- Cu3MoS4 (space group P-43m): r²SCAN energy above hull 83 meV/atom, cohesive energy 4.09 eV/atom, states at Fermi level 0.67 per eV per atom, unenhanced Sommerfeld coefficient 12.72 mJ/(mol K²), density 4.25 g/cm³
- tetragonal La3Ni2Si2N3 (space group I4/mmm): r²SCAN energy above hull 0.0 meV/atom, cohesive energy 5.75 eV/atom, states at Fermi level 0.37 per eV per atom, unenhanced Sommerfeld coefficient 8.8 mJ/(mol K²), density 6.59 g/cm³
- Mg3TiRh4 (space group R-3m): r²SCAN energy above hull 3 meV/atom, cohesive energy 4.63 eV/atom, states at Fermi level 0.41 per eV per atom, unenhanced Sommerfeld coefficient 7.76 mJ/(mol K²), density 7.56 g/cm³
- monoclinic La6SbS5 (space group C2/m): r2SCAN+rVV10 energy above hull 34 meV/atom, cohesive energy 5.90 eV/atom, states at Fermi level 0.49 per eV per atom, unenhanced Sommerfeld coefficient 13.8 mJ/(mol K²), density 5.76 g/cm³, formation energy with spin-orbit coupling -2.275 eV/atom
- hexagonal K6NbP4 (space group P6_3mc): r2SCAN+rVV10 energy above hull 38 meV/atom, cohesive energy 2.99 eV/atom, states at Fermi level 0.90 per eV per atom, unenhanced Sommerfeld coefficient 23.4 mJ/(mol K²), density 2.13 g/cm³
- tetragonal CaRuPdGe2 (space group I-4m2): r²SCAN energy above hull 0.0 meV/atom, cohesive energy 4.71 eV/atom, states at Fermi level 0.30 per eV per atom, unenhanced Sommerfeld coefficient 3.55 mJ/(mol K²), density 7.18 g/cm³
- Y2AgAu (space group Fm-3m): r²SCAN energy above hull 13 meV/atom, cohesive energy 4.26 eV/atom, states at Fermi level 0.55 per eV per atom, unenhanced Sommerfeld coefficient 5.20 mJ/(mol K²), density 8.59 g/cm³, formation energy with spin-orbit coupling -0.647 eV/atom
- CaPd10P3 (space group Fm-3m): r²SCAN energy above hull 19 meV/atom, cohesive energy 4.43 eV/atom, states at Fermi level 0.22 per eV per atom, unenhanced Sommerfeld coefficient 7.4 mJ/(mol K²), density 9.00 g/cm³
- monoclinic Ce2Ac3UN6 (space group C2/m): r²SCAN energy above hull 5 meV/atom, cohesive energy 5.89 eV/atom, states at Fermi level 0.30 per eV per atom, unenhanced Sommerfeld coefficient 8.5 mJ/(mol K²), density 9.90 g/cm³, formation energy with spin-orbit coupling -1.512 eV/atom
- tetragonal YbPdAuSi2 (space group I-4m2): r²SCAN energy above hull 0.0 meV/atom, cohesive energy 4.50 eV/atom, states at Fermi level 0.60 per eV per atom, unenhanced Sommerfeld coefficient 7.05 mJ/(mol K²), density 10.02 g/cm³, formation energy with spin-orbit coupling -0.744 eV/atom
- tetragonal BiMnPtO6 (space group P4_2nm): r²SCAN energy above hull 140 meV/atom, cohesive energy 4.29 eV/atom, states at Fermi level 0.15 per eV per atom, unenhanced Sommerfeld coefficient 3.15 mJ/(mol K²), density 8.81 g/cm³, formation energy with spin-orbit coupling -1.114 eV/atom
- orthorhombic Mg6IrAg5 (space group Immm): r²SCAN energy above hull 5 meV/atom, cohesive energy 2.88 eV/atom, states at Fermi level 0.31 per eV per atom, unenhanced Sommerfeld coefficient 8.8 mJ/(mol K²), density 6.98 g/cm³, formation energy with spin-orbit coupling -0.234 eV/atom
- Y2FeGe4 (space group Amm2): r²SCAN energy above hull 29 meV/atom, cohesive energy 4.64 eV/atom, states at Fermi level 0.39 per eV per atom, unenhanced Sommerfeld coefficient 6.44 mJ/(mol K²), density 6.32 g/cm³
- Sr3Rh6Bi5 (space group Pmmn): r²SCAN energy above hull 25 meV/atom, cohesive energy 4.00 eV/atom, states at Fermi level 0.63 per eV per atom, unenhanced Sommerfeld coefficient 20.9 mJ/(mol K²), density 9.70 g/cm³, formation energy with spin-orbit coupling -0.425 eV/atom
- triclinic La8Fe2Co (space group P-1): r²SCAN energy above hull 189 meV/atom, cohesive energy 3.99 eV/atom, states at Fermi level 0.82 per eV per atom, unenhanced Sommerfeld coefficient 21.2 mJ/(mol K²), density 6.28 g/cm³
- tetragonal KBa4F10 (space group I4/m): r²SCAN energy above hull 57 meV/atom, cohesive energy 4.89 eV/atom, states at Fermi level 1.19 per eV per atom, unenhanced Sommerfeld coefficient 42.1 mJ/(mol K²), density 4.35 g/cm³
- orthorhombic AgInGa (space group Pmmm): r²SCAN energy above hull 63 meV/atom, cohesive energy 2.68 eV/atom, states at Fermi level 0.30 per eV per atom, unenhanced Sommerfeld coefficient 2.13 mJ/(mol K²), density 7.81 g/cm³
- monoclinic Sr3RhPd (space group P2_1/c): r²SCAN energy above hull 45 meV/atom, cohesive energy 3.32 eV/atom, states at Fermi level 0.46 per eV per atom, unenhanced Sommerfeld coefficient 5.45 mJ/(mol K²), density 5.01 g/cm³
- orthorhombic Er6Ni2Sn (space group Immm): r²SCAN (remark: 4f levels left out) energy above hull 32 meV/atom, states at Fermi level 0.77 per eV per atom, unenhanced Sommerfeld coefficient 16.38 mJ/(mol K²), density 9.38 g/cm³, formation energy with spin-orbit coupling -0.453 eV/atom
- tetragonal Pt5GaP (space group P4/mmm): r²SCAN energy above hull 0.0 meV/atom, cohesive energy 5.44 eV/atom, states at Fermi level 0.14 per eV per atom, unenhanced Sommerfeld coefficient 2.31 mJ/(mol K²), density 16.94 g/cm³, formation energy with spin-orbit coupling -0.454 eV/atom
- MoAs4 (space group C2/c): r²SCAN energy above hull 66 meV/atom, cohesive energy 3.52 eV/atom, states at Fermi level 0.14 per eV per atom, unenhanced Sommerfeld coefficient 1.65 mJ/(mol K²), density 6.64 g/cm³
- tetragonal TaV4Ru5 (space group P4/mmm): r²SCAN energy above hull 46 meV/atom, cohesive energy 6.13 eV/atom, states at Fermi level 0.91 per eV per atom, unenhanced Sommerfeld coefficient 21.4 mJ/(mol K²), density 10.65 g/cm³, formation energy with spin-orbit coupling -0.321 eV/atom
- CaNi4Al8 (space group I4/mmm): r²SCAN energy above hull 28 meV/atom, cohesive energy 4.35 eV/atom, states at Fermi level 0.30 per eV per atom, unenhanced Sommerfeld coefficient 9.2 mJ/(mol K²), density 4.41 g/cm³
- rhombohedral YNi4Ga2Al (space group R-3m): r²SCAN energy above hull 88 meV/atom, cohesive energy 4.51 eV/atom, states at Fermi level 0.37 per eV per atom, unenhanced Sommerfeld coefficient 7.04 mJ/(mol K²), density 7.16 g/cm³
- tetragonal YHf2Ir2 (space group I4/mmm): r²SCAN energy above hull 38 meV/atom, cohesive energy 7.11 eV/atom, states at Fermi level 0.74 per eV per atom, unenhanced Sommerfeld coefficient 8.75 mJ/(mol K²), density 12.73 g/cm³, formation energy with spin-orbit coupling -0.903 eV/atom
- hexagonal TiNbGaC (space group P-6m2): r²SCAN energy above hull 0.0 meV/atom, cohesive energy 6.15 eV/atom, states at Fermi level 0.31 per eV per atom, unenhanced Sommerfeld coefficient 2.88 mJ/(mol K²), density 6.62 g/cm³
- tetragonal TiMn2Pt (space group P4/mmm): r²SCAN energy above hull 0.0 meV/atom, cohesive energy 4.77 eV/atom, states at Fermi level 0.48 per eV per atom, unenhanced Sommerfeld coefficient 4.56 mJ/(mol K²), density 9.91 g/cm³, formation energy with spin-orbit coupling -0.557 eV/atom
- rhombohedral Sn3Sb8 (space group R-3m): r2SCAN+rVV10 energy above hull 13 meV/atom, cohesive energy 2.97 eV/atom, states at Fermi level 0.20 per eV per atom, unenhanced Sommerfeld coefficient 5.1 mJ/(mol K²), density 6.77 g/cm³, formation energy with spin-orbit coupling 0.007 eV/atom
- Rb4Np3ZrS8 (space group R-3m): r2SCAN+rVV10 energy above hull 23 meV/atom, cohesive energy 4.90 eV/atom, states at Fermi level 0.17 per eV per atom, unenhanced Sommerfeld coefficient 6.2 mJ/(mol K²), density 5.35 g/cm³, formation energy with spin-orbit coupling -1.811 eV/atom
- CuAuTe2Se2 (space group P2/c): r²SCAN energy above hull 51 meV/atom, cohesive energy 2.91 eV/atom, states at Fermi level 0.03 per eV per atom, unenhanced Sommerfeld coefficient 0.48 mJ/(mol K²), density 7.50 g/cm³, formation energy with spin-orbit coupling -0.088 eV/atom
- orthorhombic Ba2AuIn5 (space group Cmcm): r²SCAN energy above hull 49 meV/atom, cohesive energy 3.02 eV/atom, states at Fermi level 0.37 per eV per atom, unenhanced Sommerfeld coefficient 6.96 mJ/(mol K²), density 7.21 g/cm³, formation energy with spin-orbit coupling -0.587 eV/atom
- tetragonal CoPt9Cu2 (space group P4/mmm): r²SCAN energy above hull 1 meV/atom, cohesive energy 5.44 eV/atom, states at Fermi level 0.79 per eV per atom, unenhanced Sommerfeld coefficient 22.3 mJ/(mol K²), density 18.6 g/cm³, formation energy with spin-orbit coupling -0.124 eV/atom